1. NaScNb(PO4)3 [R3c, no. 161]: r2SCAN shortest P–O bond length 1.50 Å, shortest Nb–O bond length 1.96 Å, shortest Sc–O bond length 2.02 Å, shortest Na–O bond length 2.45 Å
2. Zr4CuAs [P4/mcc, no. 124]: r2SCAN resistivity–mean free path product along the worst axis 23.5 ×10⁻¹⁶ Ω m²